PdAg₂Au₃ (Fddd) by DFT-r2SCAN => volume of the conventional unit cell (48 atoms) 813.6 Å³, volume per atom 16.95 Å³
ScGe₂SbS₅ (Cm) by optPBE-vdW => volume of the unit cell 423.2 Å³, number of atoms in the cell 18
Na₂H₂SSe (Pm) by DFT-PBEsol => volume of the conventional unit cell (6 atoms) 106.5 Å³
GaS (C2/m) by rVV10 => volume of the unit cell 537.7 Å³, number of atoms in the cell 24
V₂S₂O₁₁ (C2/c) by PBE+U => volume of the conventional unit cell 814.8 Å³, number of formula units Z 4
FeTi (R-3m) by DFT (LDA) => conventional cell volume (hexagonal axes) 72.13 Å³, number of formula units Z 3, volume per atom 12.02 Å³
gamma-MoC by DFT-PBEsol => unit cell volume 20.35 Å³, number of formula units Z 1
Sc₅Ag₄Al (P4/mmm) by DFT-r2SCAN => cell volume 198.2 Å³, number of formula units Z 1
Gd₂Pd₇P₄ (Pmn2₁) by PBE+U => volume of the unit cell (Z = 2) 438.1 Å³
Ag₂MnCl₄ (I-4) by DFT-HSE06 => unit cell volume (14 atoms) 408.7 Å³
Cs₂HfTe₃ (C2/m) by DFT-PBE => volume of the conventional unit cell 1326 Å³, number of formula units Z 4, volume per atom 55.25 Å³
MnFeAlAs (P2₁) by PET-OMat-S (machine-learned potential) => volume of the conventional unit cell 104.5 Å³, number of formula units Z 2